First-principles data

Ta2WTi (Fm-3m); PBEsol+DMFT; electronic specific-heat coefficient γ: 16.720 mJ/(mol K²)
NiFe2Se4, slab model of the (001) surface, t ≈ 10 Å, outermost Se atoms replaced with S; PBEsol+DMFT; electronic specific-heat coefficient γ: 39.228 mJ/(mol K²)
RuPt3 (Pmmm); PBEsol+DMFT; electronic specific-heat coefficient γ: 14.816 mJ/(mol K²)
RhNi3Pd2 (P4/mmm); PBEsol+DMFT; electronic specific-heat coefficient γ: 33.222 mJ/(mol K²)
Ti2Nb2CN3 (P4/mmm), (110) surface, 6.5 Å film; PBEsol+DMFT; electronic specific-heat coefficient γ: 8.904 mJ/(mol K²)
Ni6In2N(111) surface (Fm-3m), 8.7-Å-thick slab; PBEsol+DMFT; electronic specific-heat coefficient γ: 27.360 mJ/(mol K²)
NiV2S4(001) surface (C2/m), 5.2-Å-thick slab; PBEsol+DMFT; electronic specific-heat coefficient γ: 17.626 mJ/(mol K²)
Co2Pt2Ni3 (Cm); PBEsol+DMFT; electronic specific-heat coefficient γ: 129.22 mJ/(mol K²)
NiCuH6 (R-3); PBEsol+DMFT; electronic specific-heat coefficient γ: 2.416 mJ/(mol K²)
Mn2Fe5Pt3 (P2/m), using the Mn2Fe5Ni3 cell parameters; PBEsol+DMFT; electronic specific-heat coefficient γ: 59.55 mJ/(mol K²)
TaMoSi2 (Pmm2); PBEsol+DMFT; electronic specific-heat coefficient γ: 5.252 mJ/(mol K²)
YTi2Ru3 (P4/mmm); PBEsol+DMFT; electronic specific-heat coefficient γ: 5.574 mJ/(mol K²)